DFT results

Sn4Cd2Te3S3 (space group Amm2); LDA; unit cell volume: 617.4 Å³; number of atoms in the cell: 24; volume per atom: 25.73 Å³
Mg₂ZnSSe₂ (space group Cmc2₁); MACE-MPA-0 (machine-learned potential); unit cell volume: 593.0 Å³; number of atoms in the cell: 24
FeCoNi₃ (space group Cmcm); EAM (force field); unit cell volume (20 atoms): 221.8 Å³; volume per atom: 11.09 Å³
InCuH₂O₂ (space group C2); LDA; unit cell volume: 130.0 Å³; number of formula units Z: 2; volume per atom: 10.83 Å³